Simulation summary

At the r2SCAN+rVV10 level, SrCu [P6_3/mmc] shows a wavenumber shift per unit pressure of the highest-lying mode of 11.3 cm-1/GPa, a Grüneisen parameter of the highest-frequency mode of 1.58, a lowest mode Grüneisen parameter γ_i, excluding modes below 50 cm-1 of 0.1 and a B of 25 GPa.
At the DFT (r2SCAN) level, MgNb2Ni3Sb4 [I-42d] shows a net spin moment of 0.00 μ_B/atom.
According to r2SCAN+U, CaFeSi2O6 [P-1] has an electron effective mass m* of 0.52 m_0.
At the hybrid DFT (HSE06) level, BaTiOF4 [Pbcm] shows a ΔH_f of -3.77 eV/atom.
At the DFT (r2SCAN) level, V3Ni5 [Cmmm] shows a slope of ln(magnetic moment) vs. ln(volume) of 5.82 and a hydrostatic bulk modulus of 208 GPa.
At the DFT (r2SCAN) level, 4H-SiC(0001)/TiN(111) heterointerface with B atoms occupying Si sites (3.05×10¹⁴ per cm²) (remark: the Fermi level reaches a band edge; the cell has a built-in field; an idealized interface; this method failed its lab check on Si and Ge) shows a barrier height for electrons (Φ_B,n) of 2.60 eV and a p-type Schottky barrier height of 0.00 eV.
At the r2SCAN+rVV10 shifted to the HSE06 gap level, C3H10CaCl2N2O4 [P-1] shows a refractive index n (λ → ∞) of 1.60, an ε_∞ of 2.55, a refractive index at 589 nm of 1.61, a long-wavelength Δn of 0.147, a birefringence (λ = 589 nm) of 0.155 and an Abbe number of 52.
According to hybrid DFT (HSE06), Cd2HgZnSe4 [Cm] (+0.8% biaxial strain in the (001) plane) has a minimum optical phonon frequency ω_min at the Γ point (imaginary modes negative) of 30.23 1/cm.
At the DFT (r2SCAN) level, Ti4VRh3 [I4/mmm] shows a plasma frequency ω_p of 2.4 eV, a Fermi velocity v_F (rms) of 0.32 ×10⁶ m/s, a N(E_F) for both spins of 0.32 per eV per atom, an electron–phonon mass-enhancement parameter λ of 0.16, a transport EPC parameter of 0.16 and a phonon energy at 50% of the integrated transport EPC strength λ_tr of 21 meV.
At the DFT (r2SCAN) level, CrCoAlB2 [Amm2] shows a product of resistivity and electron mean free path along the least favourable axis of 123 ×10⁻¹⁶ Ω m².
At the DFT (r2SCAN) level, Ti6AgIn5 [Cmmm] shows a maximum local spin magnetic moment μ_spin within a sphere of 1.09 μ_B and a ΔE (lowest non-altermagnetic order minus lowest altermagnetic order) of -45 meV per magnetic atom.
At the DFT (r2SCAN) level, Ag2Zn3O4 [P1] shows a ΔH_f of -1.12 eV/atom.
According to DFT (r2SCAN), FeAgAl2 [P4/mmm] has a ρ of 6.54 g/cm³, an energy relative to competing phases of 5 meV per atom, a cohesive energy of 3.87 eV/atom and a DOS at the Fermi level of 0.11 per eV per atom.
At the DFT (r2SCAN) level, Ag3VO4 (silver orthovanadate) [Pmn2_1] shows an electron density-of-states effective mass of 1.1 m_0, a N_c at 300 K of 2.9e+19 cm⁻³, an energy separation to the next conduction band of 1.46 eV, a hole mass of 1.9 m_0, a valence band DOS mass of 3.5 m_0 and an effective density of states at the valence band edge at 300 K of 1.6e+20 cm⁻³.
According to r2SCAN shifted to the HSE06 gap, CaAsP [C2] has a theoretical optical absorption onset relative to E_g of 0.26 eV, an optical absorption edge at 10 μm⁻¹ (direct transitions only) of 1.78 eV, a 589 nm absorption coefficient due to k-conserving transitions of 15 per μm and a η_max of an ideal 0.5 μm thick solar cell (direct transitions only) of 23.9 %.
According to DFT (r2SCAN), La2Ru2Al3 [C2/m] has a ΔH_f of -0.57 eV/atom.
At the r2SCAN+rVV10 level, CaBiInBr6 [P-31c] shows a 4p-projected electron count per Br site in the occupied bands of 5.5 and a Br 4p-band center vs. VBM (occupied states) of -2.45 eV.
According to r2SCAN+rVV10, the (10-10) NiCuSn2 surface [P-3m1] (13.9 Å film) has a density of states within about 0.2 eV of the Fermi energy of 0.459 states/eV per atom.
According to DFT (r2SCAN), CaAg2F8 [P4/mcc] has a G of 18.8 GPa, an elastic modulus (E) of 45.7 GPa, a Poisson coefficient of 0.22, a ρ of 4.10 g/cm³, a hydrostatic bulk modulus of 25.5 GPa and an elastic anisotropy (universal index) of 0.25.
According to DFT (r2SCAN), SrMg4In [Pmma] has an abs. cross section per particle volume (small sphere in water, 400–700 nm) of 11 μm²/μm³ and an abs. cross section per particle volume (small sphere in water, 700–1350 nm) of 2.9 μm²/μm³.
According to hybrid DFT (HSE06), the oxygen self-interstitial in Mg3Nb2O8 [Cmce] (remark: further charges may be stable) has a (2+/+) CTL above the VBM of 0.76 eV, a (2+/+) CTL below the CBM of 5.35 eV, a (+/0) CTL above the VBM of 2.29 eV, a (+/0) CTL below the CBM of 3.82 eV, a (0/2-) CTL above the VBM of 3.14 eV and a (0/2-) CTL below the CBM of 2.97 eV.
At the DFT (PBEsol) level, Mg3Cd2O5 [I4/mmm] shows a minimum optical phonon frequency ω_min at the Γ point (imaginary modes negative) of 76.14 1/cm, a mean κ_lat (T = 300 K) of 5.942 W/m-K, a κ_ph(300 K) perpendicular to the c axis of 6.974 W/m-K and an average κ_L at 300 K (isotopically pure) of 6.015 W/m-K.
At the AM05 level, Zn3PdGa3Sn2 [P-62m] (remark: doubtful) shows a density of states within about 0.2 eV of the Fermi energy of 0.363 states/eV per atom.
According to DFT (r2SCAN), IrCu3 [Pmmm] (on the lattice of IrRh3) has a density of states within about 0.2 eV of the Fermi energy of 0.859 states/eV per atom, a Fermi velocity averaged over the Fermi surface of 3.670 10⁵ m/s, a directionally averaged bare plasma frequency of 5.549 eV and a ⟨ρλ⟩ (orientational average) of 7.729 10⁻¹⁶ Ω m².